At the r2SCAN level, Ca2PtAu (P21/m) shows a plasma frequency of 4.31 eV, an rms Fermi velocity ⟨v_F²⟩^(1/2) of 6.96 ×10⁵ m/s, a resistivity–mean free path product (ρλ) of 19.6 ×10⁻¹⁶ Ω m², a lowest Drude plasma frequency of 3.42 eV, a largest principal plasma frequency of 5.02 eV and a ρλ product along the best axis of 14.8 ×10⁻¹⁶ Ω m².
According to r2SCAN+U, orthorhombic In2FeTeO8 (Cmmm) has a plasma frequency of 0.99 eV, an rms Fermi velocity ⟨v_F²⟩^(1/2) of 2.06 ×10⁵ m/s, a resistivity–mean free path product (ρλ) of 135 ×10⁻¹⁶ Ω m², a lowest Drude plasma frequency of 0.34 eV, a largest principal plasma frequency of 1.56 eV and a ρλ product along the best axis of 69.6 ×10⁻¹⁶ Ω m².